PmMo₃(BO₃)₄ in R32
functional: r2SCAN+U
remark: 4f levels left out
energy above hull: 32 meV/atom
density: 4.97 g/cm³
net moment without 4f moments: 0.00 μB per formula unit

SrLaMgTaO₆ in Pc, lithium-on-strontium substitution
functional: r2SCAN with HSE06 band edges
unpaired electrons (charge +2): 1
unpaired electrons (charge +1): 0.00
unpaired electrons (charge 0): 1
unpaired electrons (charge -1): 0.00